* CuGaS2(110) covered by NaNO3(10-14): r²SCAN+rVV10 work of separation 0.469 J/m², shortest distance across 2.09 Å, interface dipole -0.935 eV
* SrCO3(101) covered by TmIn3(100): r²SCAN+rVV10 (remark: this method failed a lab check: work of separation) work of separation 0.65 J/m²
* ZnGeN2(010) covered by Nb5Ge3(101): r²SCAN+rVV10 (remark: this method failed a lab check: work of separation) work of separation 2.72 J/m²
* VNi3(001) covered by Rh2P(100): r²SCAN+rVV10 work of separation 5.72 J/m², shortest distance across 2.40 Å, contact potential -0.10 eV